DFT results

t-LaVO4 by an optimally tuned hybrid (PBE-based) → tuned fraction of short-range exact exchange 22.3 %, spread of the Wannier function used for tuning 1.08 Å²
Ag1 Cd1 In1 S3 (Cm) by an optimally tuned hybrid (PBE-based) → tuned fraction of short-range exact exchange 28.0 %, spread of the Wannier function used for tuning 2.24 Å²